Ba₂LaAg₂TaO₈ (P4/mmm, No. 123) by r²SCAN -> E_hull 32 meV per atom, E_coh per atom 5.62 eV per atom, N(EF) 0.11 per eV per atom, bare linear specific-heat coefficient γb 3.5 mJ/(mol K²), density 7.54 g/cm3, E_form (SOC) -2.450 eV per atom
Sc₈Fe₂In (Imm2, No. 44) by r²SCAN -> E_hull 109 meV per atom, E_coh per atom 4.07 eV per atom, N(EF) 0.79 per eV per atom, bare linear specific-heat coefficient γb 20.6 mJ/(mol K²), density 4.17 g/cm3
La2LuS3 (P-3m1) by r²SCAN -> E_hull 11 meV per atom, E_coh per atom 5.82 eV per atom, N(EF) 0.48 per eV per atom, bare linear specific-heat coefficient γb 6.78 mJ/(mol K²), density 6.51 g/cm3
Ba₆Ga₅O (R3̄c, No. 167) by r²SCAN -> E_hull 0.0 meV per atom, E_coh per atom 3.32 eV per atom, N(EF) 0.40 per eV per atom, bare linear specific-heat coefficient γb 11.3 mJ/(mol K²), density 5.29 g/cm3
Sc₅TiP₆ (C2/m, No. 12) by r²SCAN -> E_hull 19 meV per atom, E_coh per atom 5.37 eV per atom, N(EF) 0.20 per eV per atom, bare linear specific-heat coefficient γb 5.8 mJ/(mol K²), density 3.50 g/cm3
La₆Co₂Pt (P3̄1m, No. 162) by r2SCAN+rVV10 -> E_hull 133 meV per atom, E_coh per atom 4.81 eV per atom, N(EF) 0.91 per eV per atom, bare linear specific-heat coefficient γb 19.26 mJ/(mol K²), density 6.57 g/cm3, E_form (SOC) -0.188 eV per atom
V₂Mn₄Al₃ (P3̄m1, No. 164) by r²SCAN -> E_hull 15 meV per atom, E_coh per atom 4.01 eV per atom, N(EF) 0.44 per eV per atom, bare linear specific-heat coefficient γb 9.27 mJ/(mol K²), density 5.32 g/cm3
Ti₄Ta₃ (P2₁/m, No. 11) by r²SCAN -> E_hull 79 meV per atom, E_coh per atom 6.01 eV per atom, N(EF) 1.17 per eV per atom, bare linear specific-heat coefficient γb 19.25 mJ/(mol K²), density 9.86 g/cm3, E_form (SOC) 0.070 eV per atom
TiPt₇Ge₂ (I4/mmm, No. 139) by r²SCAN -> E_hull 0.0 meV per atom, E_coh per atom 5.86 eV per atom, N(EF) 0.32 per eV per atom, bare linear specific-heat coefficient γb 7.6 mJ/(mol K²), density 16.19 g/cm3, E_form (SOC) -0.602 eV per atom
Sr₂NiRh₃Sn₄ (P4̄m2, No. 115) by r²SCAN -> E_hull 36 meV per atom, E_coh per atom 4.34 eV per atom, N(EF) 0.67 per eV per atom, bare linear specific-heat coefficient γb 15.8 mJ/(mol K²), density 7.67 g/cm3, E_form (SOC) -0.582 eV per atom
Ti₁₀CoAs₅ (I422, No. 97) by r²SCAN -> E_hull 29 meV per atom, E_coh per atom 5.00 eV per atom, N(EF) 0.67 per eV per atom, bare linear specific-heat coefficient γb 25.1 mJ/(mol K²), density 6.16 g/cm3
Hg₂V₃Br₈ (C2/m, No. 12) by r2SCAN+U+rVV10 -> E_hull 159 meV per atom, N(EF) 0.33 per eV per atom, bare linear specific-heat coefficient γb 10.1 mJ/(mol K²), density 4.68 g/cm3, E_form (SOC) -0.813 eV per atom
PrPt3B (P4mm) by r²SCAN (remark: 4f levels left out) -> E_hull 0.0 meV per atom, N(EF) 0.12 per eV per atom, bare linear specific-heat coefficient γb 1.40 mJ/(mol K²), density 14.75 g/cm3, E_form (SOC) -0.901 eV per atom
Ag₃F (Pmm2, No. 25) by r²SCAN -> E_hull 87 meV per atom, E_coh per atom 2.92 eV per atom, N(EF) 0.17 per eV per atom, bare linear specific-heat coefficient γb 1.60 mJ/(mol K²), density 8.86 g/cm3
Y₆Au₂Zn (Immm, No. 71) by r²SCAN -> E_hull 76 meV per atom, E_coh per atom 4.16 eV per atom, N(EF) 0.86 per eV per atom, bare linear specific-heat coefficient γb 18.27 mJ/(mol K²), density 6.79 g/cm3, E_form (SOC) -0.514 eV per atom
Sc₃Re₂Si₄ (C2/c, No. 15) by r²SCAN -> E_hull 0.0 meV per atom, E_coh per atom 5.85 eV per atom, N(EF) 0.43 per eV per atom, bare linear specific-heat coefficient γb 9.18 mJ/(mol K²), density 7.06 g/cm3, E_form (SOC) -0.741 eV per atom
Ti3Sn (Pm-3n) by r²SCAN -> E_hull 0.0 meV per atom, E_coh per atom 4.67 eV per atom, N(EF) 0.61 per eV per atom, bare linear specific-heat coefficient γb 5.72 mJ/(mol K²), density 5.95 g/cm3, E_form (SOC) -0.344 eV per atom [observed: Ti3Sn (P63/mmc): density 6 g/cm³]
YScIn₂ (Fm3̄m, No. 225) by r²SCAN -> E_hull 48 meV per atom, E_coh per atom 3.78 eV per atom, N(EF) 0.38 per eV per atom, bare linear specific-heat coefficient γb 3.60 mJ/(mol K²), density 6.19 g/cm3
Ti₃Nb₂Al₃ (Immm, No. 71) by r²SCAN -> E_hull 64 meV per atom, E_coh per atom 5.04 eV per atom, N(EF) 0.64 per eV per atom, bare linear specific-heat coefficient γb 12.00 mJ/(mol K²), density 5.09 g/cm3
LaYNi₄In₂ (Pmm2, No. 25) by r²SCAN -> E_hull 16 meV per atom, E_coh per atom 4.37 eV per atom, N(EF) 0.47 per eV per atom, bare linear specific-heat coefficient γb 8.88 mJ/(mol K²), density 7.78 g/cm3
AgSe₆Cl₂ (P1̄, No. 2) by r2SCAN+rVV10 -> E_hull 29 meV per atom, E_coh per atom 2.64 eV per atom, N(EF) 0.10 per eV per atom, bare linear specific-heat coefficient γb 2.16 mJ/(mol K²), density 4.76 g/cm3
Ni₂₅Si₉ (P3̄, No. 147) by r²SCAN -> E_hull 12 meV per atom, E_coh per atom 5.10 eV per atom, N(EF) 0.56 per eV per atom, bare linear specific-heat coefficient γb 44.9 mJ/(mol K²), density 7.90 g/cm3
Ba₄NiRh₂Zn (P6̄m2, No. 187) by r2SCAN+rVV10 -> E_hull 12 meV per atom, E_coh per atom 3.62 eV per atom, N(EF) 0.35 per eV per atom, bare linear specific-heat coefficient γb 6.72 mJ/(mol K²), density 5.29 g/cm3
Ti4CrGa3 (I4/mmm) by r²SCAN -> E_hull 86 meV per atom, E_coh per atom 4.21 eV per atom, N(EF) 0.62 per eV per atom, bare linear specific-heat coefficient γb 11.60 mJ/(mol K²), density 6.26 g/cm3